Calculated properties

Within LAK, GaAlFeTa6 (P-6, #174) (remark: doubtful: it includes the strain energy of another functional's geometry) is found to have an enthalpy of mixing ΔH_mix from the P-62m end members Ta6FeAl2 and Ta6FeGa2 of 1.017 meV/atom.